At the r2SCAN level, As$_\text{Sb}^{0}$ in Al4 As1 P2 Sb1 in Amm2 (48 atoms per supercell) shows a mean outward shift of the defect site's first shell of neighbours of -0.142 Å and a largest shift of a host atom of 0.146 Å.